We ran r²SCAN on Sr2LaSi4 (space group Immm, no. 71) and found that its energy above the ground-state hull is 21 meV per atom, its E_coh per atom is 4.34 eV/atom, its density of states at the Fermi level is 0.48 per eV per atom, its bare electronic specific heat coefficient γ is 7.84 mJ/(mol K²) and its density ρ is 4.09 g/cm³.
When Y6Au5Zn (space group Cmmm, no. 65) is calculated with r²SCAN, the energy above the ground-state hull is 30 meV per atom, the E_coh per atom is 4.44 eV/atom, the density of states at the Fermi level is 0.51 per eV per atom, the bare electronic specific heat coefficient γ is 14.5 mJ/(mol K²), the density ρ is 9.53 g/cm³ and the formation energy with SOC is -0.859 eV/atom.
We ran r²SCAN on K4NaPu3O8 (space group R-3m, no. 166) and found that its energy above the ground-state hull is 7 meV per atom, its E_coh per atom is 4.92 eV/atom, its density of states at the Fermi level is 0.55 per eV per atom, its bare electronic specific heat coefficient γ is 20.6 mJ/(mol K²), its density ρ is 6.48 g/cm³ and its formation energy with SOC is -2.622 eV/atom.
When ScPd8Sn2 (space group Immm) is calculated with r²SCAN, the energy above the ground-state hull is 34 meV per atom, the E_coh per atom is 4.55 eV/atom, the density of states at the Fermi level is 0.33 per eV per atom, the bare electronic specific heat coefficient γ is 8.6 mJ/(mol K²), the density ρ is 10.21 g/cm³ and the formation energy with SOC is -0.603 eV/atom.
When Ba8Pd2Pt3 (space group C2/m, no. 12) is calculated with r²SCAN, the energy above the ground-state hull is 42 meV per atom, the E_coh per atom is 3.84 eV/atom, the density of states at the Fermi level is 0.40 per eV per atom, the bare electronic specific heat coefficient γ is 12.2 mJ/(mol K²), the density ρ is 5.96 g/cm³ and the formation energy with SOC is -0.602 eV/atom.
When CaNiGeSi2 (space group I4mm, no. 107) is calculated with r²SCAN, the energy above the ground-state hull is 66 meV per atom, the E_coh per atom is 4.46 eV/atom, the density of states at the Fermi level is 0.27 per eV per atom, the bare electronic specific heat coefficient γ is 3.20 mJ/(mol K²) and the density ρ is 4.56 g/cm³.
When VRuB (space group P-62m, no. 189) is calculated with r²SCAN, the energy above the ground-state hull is 94 meV per atom, the E_coh per atom is 6.24 eV/atom, the density of states at the Fermi level is 0.46 per eV per atom, the bare electronic specific heat coefficient γ is 3.24 mJ/(mol K²) and the density ρ is 8.39 g/cm³.
We ran r²SCAN on Sc4Rh2In5 (space group P2/m, no. 10) and found that its energy above the ground-state hull is 24 meV per atom, its E_coh per atom is 4.22 eV/atom, its density of states at the Fermi level is 0.51 per eV per atom, its bare electronic specific heat coefficient γ is 13.2 mJ/(mol K²) and its density ρ is 6.87 g/cm³.
We ran r²SCAN on V3GaCN (space group P-3m1) and found that its energy above the ground-state hull is 54 meV per atom, its E_coh per atom is 5.67 eV/atom, its density of states at the Fermi level is 0.51 per eV per atom, its bare electronic specific heat coefficient γ is 7.14 mJ/(mol K²) and its density ρ is 6.32 g/cm³.
We ran r²SCAN on YPt2In (space group Amm2, no. 38) and found that its energy above the ground-state hull is 52 meV per atom, its E_coh per atom is 5.49 eV/atom, its density of states at the Fermi level is 0.31 per eV per atom, its bare electronic specific heat coefficient γ is 2.92 mJ/(mol K²), its density ρ is 12.05 g/cm³ and its formation energy with SOC is -0.980 eV/atom.
When BaSr3Ni2 (space group C2/m, no. 12) is calculated with r2SCAN+rVV10, the energy above the ground-state hull is 51 meV per atom, the E_coh per atom is 2.95 eV/atom, the density of states at the Fermi level is 0.73 per eV per atom, the bare electronic specific heat coefficient γ is 10.38 mJ/(mol K²) and the density ρ is 3.75 g/cm³.
When Mg4Ir3Zn (space group I4/mmm) is calculated with r²SCAN, the energy above the ground-state hull is 70 meV per atom, the E_coh per atom is 4.04 eV/atom, the density of states at the Fermi level is 0.25 per eV per atom, the bare electronic specific heat coefficient γ is 4.72 mJ/(mol K²), the density ρ is 10.18 g/cm³ and the formation energy with SOC is -0.311 eV/atom.
We ran r²SCAN on BaZn2In9 (space group P6/mmm, no. 191) and found that its energy above the ground-state hull is 115 meV per atom, its E_coh per atom is 2.32 eV/atom, its density of states at the Fermi level is 0.44 per eV per atom, its bare electronic specific heat coefficient γ is 12.4 mJ/(mol K²) and its density ρ is 6.71 g/cm³.
We ran r²SCAN on V5W2Cr (space group I4/mmm, no. 139) and found that its energy above the ground-state hull is 39 meV per atom, its E_coh per atom is 5.36 eV/atom, its density of states at the Fermi level is 1.02 per eV per atom, its bare electronic specific heat coefficient γ is 19.28 mJ/(mol K²), its density ρ is 10.22 g/cm³ and its formation energy with SOC is -0.003 eV/atom.
We ran r²SCAN on Sc3Ni2Ir (space group P-3m1, no. 164) and found that its energy above the ground-state hull is 3 meV per atom, its E_coh per atom is 5.46 eV/atom, its density of states at the Fermi level is 0.57 per eV per atom, its bare electronic specific heat coefficient γ is 8.10 mJ/(mol K²), its density ρ is 7.69 g/cm³ and its formation energy with SOC is -0.697 eV/atom.
When CaRuP (space group P4/nmm, no. 129) is calculated with r²SCAN, the energy above the ground-state hull is 65 meV per atom, the E_coh per atom is 4.84 eV/atom, the density of states at the Fermi level is 0.68 per eV per atom, the bare electronic specific heat coefficient γ is 4.83 mJ/(mol K²) and the density ρ is 5.16 g/cm³.
When InSnBi2 (space group P4/mmm, no. 123) is calculated with r2SCAN+rVV10, the energy above the ground-state hull is 161 meV per atom, the E_coh per atom is 2.66 eV/atom, the density of states at the Fermi level is 0.54 per eV per atom, the bare electronic specific heat coefficient γ is 5.12 mJ/(mol K²), the density ρ is 9.46 g/cm³ and the formation energy with SOC is 0.136 eV/atom.
We ran r²SCAN on YNiPdIn (space group F-43m, no. 216) and found that its energy above the ground-state hull is 103 meV per atom, its E_coh per atom is 4.41 eV/atom, its density of states at the Fermi level is 0.55 per eV per atom, its bare electronic specific heat coefficient γ is 5.20 mJ/(mol K²) and its density ρ is 8.44 g/cm³.
We ran r²SCAN on Zr6CuZn5 (space group Immm, no. 71) and found that its energy above the ground-state hull is 19 meV per atom, its E_coh per atom is 4.06 eV/atom, its density of states at the Fermi level is 0.58 per eV per atom, its bare electronic specific heat coefficient γ is 16.4 mJ/(mol K²) and its density ρ is 7.13 g/cm³.
We ran r²SCAN on Ti3TcZn2 (space group P4/mmm, no. 123) and found that its energy above the ground-state hull is 5 meV per atom, its E_coh per atom is 4.26 eV/atom, its density of states at the Fermi level is 0.55 per eV per atom, its bare electronic specific heat coefficient γ is 7.86 mJ/(mol K²) and its density ρ is 6.78 g/cm³.
When Hf2Ni3 (space group I4/mmm) is calculated with r²SCAN, the energy above the ground-state hull is 76 meV per atom, the E_coh per atom is 5.76 eV/atom, the density of states at the Fermi level is 0.47 per eV per atom, the bare electronic specific heat coefficient γ is 5.55 mJ/(mol K²), the density ρ is 12.07 g/cm³ and the formation energy with SOC is -0.433 eV/atom.
When Cu15Au4Ge (space group P4/mmm, no. 123) is calculated with r²SCAN, the energy above the ground-state hull is 10 meV per atom, the E_coh per atom is 3.82 eV/atom, the density of states at the Fermi level is 0.32 per eV per atom, the bare electronic specific heat coefficient γ is 15.2 mJ/(mol K²), the density ρ is 11.67 g/cm³ and the formation energy with SOC is -0.033 eV/atom.
We ran r2SCAN+rVV10 on Y8RhGe3Te4 (space group R-3m, no. 166) and found that its energy above the ground-state hull is 61 meV per atom, its E_coh per atom is 5.26 eV/atom, its density of states at the Fermi level is 0.44 per eV per atom, its bare electronic specific heat coefficient γ is 16.6 mJ/(mol K²), its density ρ is 5.92 g/cm³ and its formation energy with SOC is -1.330 eV/atom.
When RbTl2Cu2Br7 (space group R32, no. 155) is calculated with r2SCAN+rVV10, the energy above the ground-state hull is 131 meV per atom, the E_coh per atom is 2.75 eV/atom, the density of states at the Fermi level is 0.46 per eV per atom, the bare electronic specific heat coefficient γ is 13.0 mJ/(mol K²), the density ρ is 4.73 g/cm³ and the formation energy with SOC is -0.711 eV/atom.